compound; space group; functional; remark; result
Ti2IrRh; Fm-3m; PET-OMat-S (machine-learned potential); -; unit cell volume (Z = 4) 240.8 Å³
Cs2ThO3; Cmc21; r2SCAN+rVV10; -; "cell volume 591.4 Å³; number of atoms in the cell 24"
SnCoCuAg; Pmmm, orthorhombic; r²SCAN; -; "unit cell volume 59.02 Å³; number of formula units Z 1"
Ga₅P₃Sb₂; R3m, rhombohedral; SCAN; -; "unit cell volume (hexagonal axes) 704.2 Å³; number of formula units Z 3"
Mg5Sn2O7; C2/m; r²SCAN; -; "unit cell volume 347.6 Å³; number of atoms in the cell 28"
PdTi₂ScN; I4/mcm, tetragonal; r²SCAN; -; conventional cell volume (20 atoms) 289.8 Å³
Cu₃Ag₂Co; P3m1, trigonal; PBEsol; -; conventional cell volume (6 atoms) 79.01 Å³
TaSbSe₅; Cmcm, orthorhombic; PBEsol; -; "volume of the conventional unit cell 1259 Å³; number of formula units Z 4"
Ir₆GaSc₁₇O₃₆; P1, triclinic; r2SCANh; -; "unit cell volume 694.2 Å³; number of atoms in the cell 60"
InGaAsSb; C2/m, monoclinic; PET-OMAD-S (machine-learned potential); -; "cell volume V 180.0 Å³; number of formula units Z 2"
In₃Pu; P4/mmm, tetragonal; r²SCAN; not the ground state; "volume of the conventional unit cell 100.2 Å³; number of formula units Z 1; volume per atom 25.04 Å³"
Zr5AuIn2; P4/mmm; PBEsol; -; conventional cell volume (8 atoms) 166.4 Å³
rock salt InN; Fm3̄m, cubic; r²SCAN; -; "volume of the conventional unit cell (Z = 4) 101.3 Å³; volume per atom 12.67 Å³"
BeSnSb2; I-42d; PET-OMAD-S (machine-learned potential); -; "unit cell volume (16 atoms) 439.4 Å³; volume per atom 27.46 Å³"
Pt₃RuGeSi₃; Pm, monoclinic; PBE; -; volume of the unit cell (8 atoms) 122.4 Å³
ordered Mg₀.₂Cd₀.₈Te; I4̄, tetragonal; r²SCAN; -; "unit cell volume 698.9 Å³; number of atoms in the cell 20"
SnAl; C2/m, monoclinic; PBE; -; "volume of the unit cell 186.5 Å³; number of atoms in the cell 8"
Mg2PI; R3m; PET-OMat-S+D3(BJ) (machine-learned potential); -; "unit cell volume (hexagonal axes) 347.2 Å³; number of formula units Z 3"
NbS₂; C2/m, monoclinic; r2SCAN+D3(BJ); doubtful: the cell's symmetry or starting geometry may have kept it from a lower structure; "volume of the conventional unit cell (6 atoms) 115.3 Å³; volume per atom 19.21 Å³"
NiWZr₂; P4/mmm, tetragonal; HSEsol; -; "cell volume V (4 atoms) 68.50 Å³; volume per atom 17.13 Å³"
CsReH₅P₃O₁₂; P1̄, triclinic; r²SCAN; -; "unit cell volume 559.2 Å³; number of atoms in the cell 44"
GaAlSe3; Cc; r²SCAN; -; "unit cell volume 502.9 Å³; number of formula units Z 4"
Mg2Y2LuIn; P-3m1; BLYP; -; "unit-cell volume 163.3 Å³; number of atoms in the cell 6; volume per atom 27.22 Å³"
Nb3GaC2; P63/mmc; r²SCAN; -; "cell volume V 160.1 Å³; number of formula units Z 2; volume per atom 13.34 Å³"
SnHfMg₂O₆; P4/mmm, tetragonal; PBEsol; -; unit-cell volume (Z = 1) 130.0 Å³
Ta2Pd; P4/nmm; r²SCAN; -; "volume of the unit cell 101.5 Å³; number of atoms in the cell 6"
BiSr₂SbO₆; C2/m, monoclinic; LAK; -; "volume of the unit cell 301.5 Å³; number of formula units Z 2"
BiSbSe4; C2/m; r2SCAN+rVV10; -; unit cell volume (Z = 4) 665.0 Å³
ZrO2; P42/nmc; PBEsol; -; volume of the unit cell (Z = 2) 66.52 Å³
Zr₃SiSe₃; I4₁32, cubic; r²SCAN; -; conventional cell volume (56 atoms) 1256 Å³
Ni₈Ru; I4/mmm, tetragonal; r²SCAN; -; "unit-cell volume 197.8 Å³; number of atoms in the cell 18"
Sc4Se3SCl4; Pm; r2SCAN+D4; -; unit cell volume (12 atoms) 300.1 Å³